Computed values

HSE run on Cu2MgSiSeS3 [Cm], Cu vacancy finished: charge-state transition level (-/0) referenced to the VBM = 0.17 eV, charge-state transition level (-/0) under the CBM = 2.52 eV
r²SCAN run on AgCu2TaS4 (101) surface [#111], terminated by half a plane of AgCu, with S beneath finished: surface energy = 0.52 J m-2
r²SCAN run on Zr3ZnAl3 [#12] finished: elastic constant C46 = -0.9 GPa
HSE run on ZnGa2SiN4 [#121] finished: calculated band-gap energy = 3.94 eV
r2SCAN+rVV10 run on melt-quenched amorphous 72.6SiO2·17.2Y2O3·10.2Al2O3 (remark: a learned potential made the glass) finished: phonon heat capacity Cv(100 K) in the harmonic approximation = 0.231 J/(g K), phonon heat capacity Cv(150 K) in the harmonic approximation = 0.359 J/(g K), phonon heat capacity Cv(200 K) in the harmonic approximation = 0.464 J/(g K), phonon heat capacity Cv(250 K) in the harmonic approximation = 0.548 J/(g K), phonon heat capacity Cv(300 K) in the harmonic approximation = 0.616 J/(g K), phonon heat capacity Cv(400 K) in the harmonic approximation = 0.716 J/(g K)
r²SCAN run on LaAgAl2 [R-3m] finished: average volume per atom = 21.2 Å3/atom
r2SCAN+rVV10 with dielectric-dependent hybrid r2SCAN band edges run on Ga2AsP(100) [zincblende (110)] on top of ZnSe(110) (remark: not checked against measurements) finished: valence-band offset (Ga2AsP minus ZnSe) = 0.95 eV, conduction-band offset (Ga2AsP minus ZnSe) = 0.04 eV
r²SCAN run on Pt3Cu2Zn4 [#12] finished: intensity reflection coefficient at 450 nm = 54 %, intensity reflection coefficient at 550 nm = 62 %, intensity reflection coefficient at 633 nm = 68 %, intensity reflection coefficient at 650 nm = 69 %
r²SCAN run on CaAgF3 [#65] finished: average volume per atom = 16.3 Å3/atom
r2SCAN shifted to the HSE06 gap run on SrLaAuS3 [#63] finished: long-wavelength limit of the optical refractive index n∞ = 2.52, ε_inf = 6.34, RI at 589 nm = 2.71, long-wavelength refractive-index anisotropy = 0.059, birefringence at 589 nm = 0.078, lowest photon energy with direct absorption coefficient α_dir ≥ 1 μm⁻¹ = 2.59 eV
HSE run on Cs2TlNi2F7 [#139] finished: calculated band-gap energy = 5.02 eV
r²SCAN run on YAu2 [#139] finished: bare Drude plasma energy = 4.89 eV, lowest bare plasma energy over all polarisations = 4.80 eV, energy of the lowest-lying plasmon = 10.89 eV, solar absorptance at zero transmittance = 47 %, daylight transmittance of a 10 nm film = 27 %, hyperbolic bandwidth = 0.00 eV
r²SCAN run on LaNi5Si2 [#71] finished: resistivity × MFP, worst axis = 23.9 ×10⁻¹⁶ Ω m²
r²SCAN run on LaMgGeSi [#141] finished: number of 4p electrons per germanium atom in filled states = 3.4, occupied Ge 4p band center relative to the Fermi level = -2.79 eV, number of 3p electrons per silicon atom in filled states = 2.7, occupied Si 3p band center relative to the Fermi level = -3.74 eV
r2SCAN with HSE06 band edges run on Ag2GaAlO4 [P-3m1], Ag vacancy finished: charge-state transition level (-/0) referenced to the VBM = 0.12 eV, charge-state transition level (-/0) under the CBM = 2.30 eV
r2SCAN+rVV10 with HSE06 band edges run on 3R-molybdenum sulfide selenide, F on the Se site, in the growth that favours it most finished: ΔHf (EF = E_VBM + Eg/2) = 1.34 eV
HSE06 + SOC run on In0.6875Al0.3125P/InAs0.625P0.375 on InP(001) finished: conduction-band offset (InAs0.625P0.375 minus In0.6875Al0.3125P) = -0.712 eV, valence-band offset (In0.6875Al0.3125P minus InAs0.625P0.375) = -0.426 eV, calculated band gap Eg of In0.6875Al0.3125P = 1.835 eV, calculated band gap Eg of InAs0.625P0.375 = 0.697 eV
HSE06+D3 run on Ni2NbSn [#225] finished: E_form = -0.39 eV per atom
r²SCAN run on Ba8IrPt2 [#12] finished: number of electrons per f.u. not assigned to any atom = 0.31
r2SCAN+U run on LaCr2CmO6 [#26] finished: DOS effective mass md* of the conduction band = 3.9 m_0, effective conduction band density of states (300 K) = 1.9e+20 cm⁻³, energy difference from the first conduction band to the next with the same spin = 0.00 eV, hole effective mass mp* = 5.1 m_0, mh* (DOS) = 7.0 m_0, 300 K effective density of valence-band states NV = 4.7e+20 cm⁻³
r2SCAN+rVV10 run on Cd2Sn2Sb3P [C2] finished: bulk modulus B = 49 GPa
HSE run on m-zirconia, Ge–Al complex (Ge_Zr–Al_Zr) (remark: the host may rearrange around Al_Zr–Ge_Zr(+2); the host may rearrange around Al_Zr(+1)) finished: binding energy for Fermi level at the host's own trapped hole's level (positive means attraction) = 0.41 eV
HSE06 + SOC run on TlHg5Cl11 [#12], CB electrons finished: thermopower S with 1e+18 carriers/cm³ at 300 K = -448 uV/K, thermopower S with 1e+19 carriers/cm³ at 300 K = -254 uV/K, thermopower S with 1e+20 carriers/cm³ at 300 K = -91 uV/K
SCAN run on Pt3Rh [#221], at 6 GPa finished: calculated band-gap energy = 0.00 eV
r2SCAN+rVV10 run on CsPuSiS4 [#2] finished: calculated Eg (direct) = 0.83 eV, calculated band gap in the presence of spin-orbit coupling = 0.64 eV
r2SCAN+rVV10 run on PbGa7O9F7 [#3] finished: average volume per atom = 11.0 Å3/atom
r2SCAN + SOC run on BiGaS3 [#40], CB electrons finished: thermopower S with 1e+18 carriers/cm³ at 600 K = -531 uV/K, thermopower S with 1e+19 carriers/cm³ at 600 K = -337 uV/K, thermopower S with 1e+20 carriers/cm³ at 600 K = -174 uV/K, thermopower S with 1e+21 carriers/cm³ at 600 K = -78 uV/K
PBEsol+DMFT run on Ba2CuNi3P8 [#115], -3.6% uniaxial strain along [110] finished: largest screened d-shell local moment in the paramagnetic phase = 0.049 Bohr magnetons, largest unscreened (instantaneous) d-shell local moment = 0.974 Bohr magnetons, effective mass enhancement = 1.118
r2SCAN+rVV10 with HSE06 band edges run on SiS2 [P21/c], Al on Si's site (remark: further charges may be stable) finished: emission FWHM at 300 K for electron capture in charge state 0 = 0.39 eV
HSE run on Li6PbZnF12 [#148] finished: calculated Eg (direct) = 4.55 eV, calculated band gap in the presence of spin-orbit coupling = 4.44 eV
r²SCAN run on LaRh2Al2 [#129] finished: number of 3p electrons per aluminum atom in filled states = 1.9, occupied Al 3p band center relative to the Fermi level = -2.96 eV
r2SCAN+rVV10 run on C10H14Cu2I2N4Se2 [#14] finished: elastic constant C11 = 32.2 GPa, elastic constant C12 = 14.0 GPa, elastic constant C13 = 13.6 GPa, elastic constant C22 = 29.3 GPa, elastic constant C23 = 9.8 GPa, elastic constant C33 = 36.8 GPa